{"formula": "LaRh₆In₅", "sg": "Cmmm, #65", "case": "neutral In vacancy (site 3 of 3), 36-atom supercell", "xc": "PBEsol", "density of states within about 0.4 eV of the Fermi level [states/eV per atom]": 0.380}
{"formula": "NiPtAg₄Cu₁₀", "sg": "Pm, #6", "xc": "r2SCAN+SOC", "density of states within about 0.4 eV of the Fermi level [states/eV per atom]": 0.374}